Calculated properties

tetragonal ordered Cd0.5Zn0.5Te (P-4m2, no. 115), electrons in the conduction band by PBEsol on HSE06 bands + spin-orbit coupling => charge-carrier drift mobility μ at a temperature of 300 K 1300 cm2/V·s, density-of-states-weighted mobility at 300 K 47 cm2/V·s, diffusion constant at 300 K 34 cm²/s, τ_m(300 K) 86 fs, acoustic phonon contribution to resistivity (to the nearest 5%) 0.00, conductivity mass (300 K) 0.12 m0
orthorhombic Cu2AuSn (Ama2, no. 40) by r2SCAN meta-GGA => imaginary part of the dielectric constant due to interband transitions at 0.5 eV 90, imaginary part of the dielectric constant due to interband transitions at 0.75 eV 50, imaginary part of the dielectric constant due to interband transitions at 1 eV 30, imaginary part of the dielectric constant due to interband transitions at 1.25 eV 28, imaginary part of the dielectric constant due to interband transitions at 1.5 eV 24, imaginary part of the dielectric constant due to interband transitions at 2 eV 19
rhombohedral Ba4Au3 (R-3m, no. 166) by r2SCAN meta-GGA => Re(ε) at 633 nm -5.2, absorptive part ε_2 of the complex permittivity for 633 nm light 5.4
trigonal SrPtIrO6 (P312, no. 149), 600 K by r2SCAN meta-GGA => ω at 50% κ_ph accumulation (100 nm grains) 73 cm^-1, ω at 90% κ_ph accumulation (100 nm grains) 193 cm^-1
6H-silicon carbide, Cd_Si defect by r2SCAN, against HSE06's band edges => donor energy level below the bottom of the conduction band 2.17 eV, acceptor level above the VBM 1.20 eV, deepest defect energy level (above the VBM or below the CBM, whichever is closer) 1.26 eV
hexagonal Ti6GaGe (P-6m2, no. 187) by r2SCAN meta-GGA => K_0 131 GPa
TaNbCSe2, sheet, two layers, parallel, Se over Nb by rev-vdW-DF2 (remark: doubtful) => average DOS within approximately ±0.2 eV of the Fermi level 0.227 states/eV per atom
VMoN2 (Pnnm), on the lattice of NbMoN2 by AM05 => average DOS within approximately ±0.2 eV of the Fermi level 0.559 states/eV per atom
tetragonal Zn3MnO4 (I-42m, no. 121) by r2SCAN+U => principal EFG component V_zz at the Mn site 0.086 ×10²¹ V/m², asymmetry parameter η of the Mn EFG tensor 0.03, Mn NQCC (absolute value) 0.689 MHz, Mn NQR frequency ν_NQR (highest line) 0.207 MHz, principal EFG component V_zz at the O site -2.36 ×10²¹ V/m², asymmetry parameter η of the O EFG tensor 0.16
tetragonal SRO (I4/mcm, no. 140), Ge_O defect (6-fold site), on 1 of 24 sublattice sites by HSE06 hybrid DFT => average DOS within approximately ±0.4 eV of the Fermi level 0.032 states/eV per atom, near-E_F spin polarization -96.65 %, total spin magnetic moment of the cell 14 μ_B, largest on-site spin moment 1.264 μ_B
orthorhombic perovskite sodium manganese trifluoride by PBE0 (remark: in its own antiferromagnetic order) => total magnetic moment per atom 0.00 μB/atom
ScNb0.25Ta0.75O4 (P2/c, no. 13), substitutionally disordered alloy by HSE06 hybrid DFT => band gap from the valence band maximum to the conduction band edge near k = (0.49, 0.31, 0.03) 5.74 eV
triclinic Pd8PtAu3 (P-1, no. 2) by r2SCAN meta-GGA => total magnetic moment per atom 0.19 μB/atom
triclinic AgAuNb4Br4F24 (P-1, no. 2) by rev-vdW-DF2 => total magnetic moment per atom 0.00 μB/atom
trigonal Co2Al2Ge (P-3m1, no. 164) by MACE-MPA-0 (machine-learned potential) => frequency of the lowest Γ-point optical mode (negative values denote imaginary frequencies) 139.2 cm^-1
orthorhombic zinc germanium nitride (Pna2_1, no. 33), -2% [100] uniaxial strain by PET-MAD-S 1.6 (machine-learned potential) => strain energy 3.913 meV per atom, uniaxial stress σ (positive in tension) -5.474 GPa
tetragonal AgHg2AlS4 (I-42m, no. 121), valence-band holes by r2SCAN + spin-orbit coupling (remark: The undoped crystal's own electrons and holes change the coefficient by 10 μV/K or more up to 10¹⁹ per cm³ at 900 K, and the second set's often at heavier doping and lower temperature too. Those values, of which some even have their sign reversed, hang on the gap, and on giving electrons and holes the same relaxation time. r2SCAN usually makes a gap too narrow. HSE06 gives these bands a gap of 1.55 eV) => 900 K Seebeck coefficient when doped to 1e+18 carriers per cubic centimeter -107 uV/K, 900 K Seebeck coefficient when doped to 1e+19 carriers per cubic centimeter 572 uV/K, 900 K Seebeck coefficient when doped to 1e+20 carriers per cubic centimeter 413 uV/K, 900 K Seebeck coefficient when doped to 1e+21 carriers per cubic centimeter 215 uV/K
trigonal Sc9C2Bi3 (P-3m1, no. 164) by r2SCAN meta-GGA => calculated energy gap 0.00 eV
hexagonal CsRbY2S4 (P-6m2, no. 187) by r2SCAN+rVV10 => m_e* in the ab plane 0.51 m0, effective mass of electrons along the crystallographic c axis 0.65 m0
GeSi5C2 (Pmm2), +2.4% uniaxial strain along [100] by AM05 => volume 14.8 Å³/atom
rhombohedral YFeCo2 (R-3m, no. 166) by r2SCAN meta-GGA => Co atomic magnetic moment μ(Co) 1.64 μ_B
tetragonal Ti3Te (I-4, no. 82) by r2SCAN meta-GGA => principal EFG component V_zz at the Te site 8.10 ×10²¹ V/m², asymmetry parameter η of the Te EFG tensor 0.50
tetragonal CaCo4Zn8 (I4/mmm, no. 139) by r2SCAN meta-GGA => principal EFG component V_zz at the Ca site 3.05 ×10²¹ V/m², asymmetry parameter η of the Ca EFG tensor 0.00, Ca NQCC (absolute value) 3.01 MHz, Ca NQR frequency ν_NQR (highest line) 0.644 MHz, principal EFG component V_zz at the Co site 2.18 ×10²¹ V/m², asymmetry parameter η of the Co EFG tensor 0.99
tetragonal Nd4Ni3O8(1 0 1) surface (I4/mmm, no. 139), top layer NiO, then NiO and O, from the bulk band edges by r2SCAN+U (remark: 4f levels left out) => surface electron affinity χ 3.60 eV
CdZn3Te4 (P-43m) by HSE06 hybrid DFT => calculated E_g (direct) 2.04 eV
orthorhombic Hf3Nb2B6 (Cmmm, no. 65) by r2SCAN meta-GGA => density of states at the Fermi level with spin-orbit coupling 0.28 per eV per atom, atomization energy per atom with SOC 7.07 eV per atom
trigonal CuAl3O2N2(01-13) surface (P-3m1, no. 164) by r2SCAN+rVV10 => surface energy per unit area 1.76 J/m^2
C20H30N8O8 (P-1) by r2SCAN+rVV10 => shear modulus G 4.9 GPa, Young's modulus E 12.9 GPa, Poisson's ratio σ 0.32, density 1.44 g cm⁻³, bulk modulus 10.5 GPa, elastic anisotropy (universal index) 3.6
orthorhombic Sc3PdGa (Cmcm, no. 63) by r2SCAN meta-GGA => volume 19.7 Å³/atom
Bi2(SeO3)2(SeO4) (C2/c) by r2SCAN shifted to the HSE06 gap + spin-orbit coupling => refractive index along the a axis at 589 nm 2.02, n (E ∥ b, λ = 589 nm) 2.07, refractive index n for 589 nm light polarised normal to (001) 2.16
ordered Hf0.5Zr0.5O2 (P-4m2, no. 115), neutral Vac_Zr defect, Zr-rich regime by r2SCAN meta-GGA => unrelaxed defect formation energy 18.21 eV, Δμ_tot 2 μ_B
α-magnesium bismuthide (P-3m1, no. 164) by HSE06 hybrid DFT => calculated E_g (direct) 0.32 eV, calculated band gap in the presence of spin-orbit coupling 0.00 eV; vs experiment: Mg3Bi2 (amorphous): band gap = 0.15 eV (film)